PBEsol gives Ti4Bi2SbAs5 in Pm, No. 6 a unit cell volume of 225.1 Å³ and a number of formula units Z of 1.

r2SCAN gives intermetallic AcMg4Ga2 in Cmmm, No. 65 a volume of the conventional unit cell of 333.3 Å³ and a number of formula units Z of 2.

r2SCAN gives CoAsS in P2/m, No. 10 a unit cell volume of 89.34 Å³, a number of atoms in the cell of 6 and a volume per atom of 14.89 Å³.

PET-OMat-S (machine-learned potential) predicts that HfNi6Ga in P4/mmm has a volume of the conventional unit cell of 96.90 Å³, a number of formula units Z of 1 and a volume per atom of 12.11 Å³.

r2SCAN gives intermetallic Mg2NiPd in Fm-3m, No. 225 a unit-cell volume of 236.2 Å³, a number of formula units Z of 4 and a volume per atom of 14.76 Å³.

r2SCAN+U gives francium manganese fluoride (FrMnF4) in P4/n, No. 85 a cell volume V (24 atoms) of 417.1 Å³.

r2SCAN gives calcium yttrium selenide (CaYSe2) in P4/mmm, No. 123 a unit cell volume of 98.77 Å³ and a number of formula units Z of 1.

HSE06 predicts that niobium vanadium boride (NbVB2) in Pmc2_1, No. 26 has a volume of the unit cell of 81.10 Å³ and a number of formula units Z of 2.

PBE gives tantalum cobalt germanide (Ta6CoGe2) in I4/mcm, No. 140 a conventional cell volume (36 atoms) of 595.8 Å³ and a volume per atom of 16.55 Å³.

PBEsol predicts that rhombohedral Al4C3 has a conventional cell volume (hexagonal axes, 21 atoms) of 241.0 Å³.

LDA gives LiSb3O8 in C2/m, No. 12 a cell volume (Z = 2) of 267.6 Å³.

r2SCAN gives Y6Ge2As3Se in C2/m, No. 12 a cell volume V (Z = 2) of 596.6 Å³.

r2SCAN+SOC gives NaCaCdInBr6 in R3, No. 146 a unit cell volume (hexagonal axes) of 961.8 Å³ and a number of atoms in the cell of 30.

SevenNet-l3i5 (machine-learned potential) gives CaBi2S3O in Cm, No. 8 a volume of the unit cell of 356.1 Å³ and a number of atoms in the cell of 14.

PBEsol predicts that intermetallic HfSn in P2_13, No. 198 has a unit-cell volume of 175.3 Å³, a number of atoms in the cell of 8 and a volume per atom of 21.91 Å³.

LDA predicts that lead copper selenide (PbCuSe2) in P4/mmm, No. 123 has a conventional cell volume (Z = 1) of 89.15 Å³.

r2SCAN predicts that intermetallic TiAl4 in I4/m, No. 87 has a volume of the conventional unit cell (Z = 2) of 158.8 Å³.

r2SCAN gives CaSn2F6 in C2/c a volume of the unit cell of 568.8 Å³ and a number of atoms in the cell of 36.

HSE06 predicts that MgCdSn2P2As2 in P1, No. 1 has a unit cell volume of 212.4 Å³ and a number of atoms in the cell of 8.

PBEsol predicts that ScPb2SbS6 in Fm-3m, No. 225 has a unit cell volume (40 atoms) of 930.9 Å³ and a volume per atom of 23.27 Å³.

r2SCAN predicts that intermetallic RuNiAl2 in P4/mmm, No. 123 has a cell volume V (Z = 1) of 49.98 Å³.

r2SCAN gives silver indium iodide (AgInI4) in I-4, No. 82 a volume of the conventional unit cell of 519.6 Å³, a number of formula units Z of 2 and a volume per atom of 43.30 Å³.

HSE06 gives chalcopyrite MgSnAs2 in I-42d, No. 122 a unit cell volume of 442.6 Å³ and a number of formula units Z of 4.

PBE gives potassium silver oxide (KAgO2) in P2_1/c, No. 14 a volume of the unit cell of 125.9 Å³, a number of formula units Z of 2 and a volume per atom of 15.73 Å³.